Formula & Space group & Method & Result \\
\hline
tetragonal Pt6AlSn & P4/mmm & DFT (r2SCAN) & hull distance 1 meV per atom; cohesive energy of the solid 5.68 eV per atom; total DOS at the Fermi energy 0.48 per eV per atom; γ_band 9.12 mJ/(mol K²); ρ_calc 17.61 g/cm^3; formation enthalpy with spin-orbit coupling -0.532 eV per atom \\
Mg4Ag & I4/mmm & DFT (r2SCAN) & hull distance 34 meV per atom; cohesive energy of the solid 2.02 eV per atom; total DOS at the Fermi energy 0.31 per eV per atom; γ_band 3.65 mJ/(mol K²); ρ_calc 3.30 g/cm^3 \\
Mg2Au4InSn & R-3m & DFT (r2SCAN) & hull distance 86 meV per atom; cohesive energy of the solid 3.19 eV per atom; total DOS at the Fermi energy 0.27 per eV per atom; γ_band 5.04 mJ/(mol K²); ρ_calc 11.67 g/cm^3; formation enthalpy with spin-orbit coupling -0.341 eV per atom \\
orthorhombic Y4BiSe2 & Cmcm & r²SCAN+rVV10 & hull distance 21 meV per atom; cohesive energy of the solid 5.10 eV per atom; total DOS at the Fermi energy 0.45 per eV per atom; γ_band 7.35 mJ/(mol K²); ρ_calc 6.37 g/cm^3; formation enthalpy with spin-orbit coupling -1.474 eV per atom \\
tetragonal ScMgMo & P4/nmm & DFT (r2SCAN) & hull distance 0.0 meV per atom; cohesive energy of the solid 3.82 eV per atom; total DOS at the Fermi energy 0.65 per eV per atom; γ_band 4.59 mJ/(mol K²); ρ_calc 4.50 g/cm^3 \\
Cu2Au8In & C2/m & DFT (r2SCAN) & hull distance 13 meV per atom; cohesive energy of the solid 3.48 eV per atom; total DOS at the Fermi energy 0.28 per eV per atom; γ_band 7.2 mJ/(mol K²); ρ_calc 16.3 g/cm^3; formation enthalpy with spin-orbit coupling -0.068 eV per atom \\
CrCo2Zn & P4/mmm & DFT (r2SCAN) & hull distance 151 meV per atom; cohesive energy of the solid 3.49 eV per atom; total DOS at the Fermi energy 0.57 per eV per atom; γ_band 5.36 mJ/(mol K²); ρ_calc 8.42 g/cm^3 \\
tetragonal Ta5Mo & P4/mmm & DFT (r2SCAN) & hull distance 17 meV per atom; cohesive energy of the solid 7.64 eV per atom; total DOS at the Fermi energy 1.05 per eV per atom; γ_band 14.88 mJ/(mol K²); ρ_calc 15.76 g/cm^3; formation enthalpy with spin-orbit coupling -0.073 eV per atom \\
orthorhombic Mg8IrAg2 & Immm & DFT (r2SCAN) & hull distance 41 meV per atom; cohesive energy of the solid 2.60 eV per atom; total DOS at the Fermi energy 0.30 per eV per atom; γ_band 7.8 mJ/(mol K²); ρ_calc 4.77 g/cm^3; formation enthalpy with spin-orbit coupling -0.181 eV per atom \\
tetragonal BaZn12 & I4/mmm & DFT (r2SCAN) & hull distance 109 meV per atom; cohesive energy of the solid 1.62 eV per atom; total DOS at the Fermi energy 0.27 per eV per atom; γ_band 8.2 mJ/(mol K²); ρ_calc 7.09 g/cm^3 \\
cubic IrPdZnIn & F-43m & DFT (r2SCAN) & hull distance 63 meV per atom; cohesive energy of the solid 4.13 eV per atom; total DOS at the Fermi energy 0.42 per eV per atom; γ_band 3.96 mJ/(mol K²); ρ_calc 12.86 g/cm^3; formation enthalpy with spin-orbit coupling -0.343 eV per atom \\
tetragonal CaRh2Ga2B & P4/mmm & DFT (r2SCAN) & hull distance 69 meV per atom; cohesive energy of the solid 4.78 eV per atom; total DOS at the Fermi energy 0.48 per eV per atom; γ_band 6.84 mJ/(mol K²); ρ_calc 6.85 g/cm^3 \\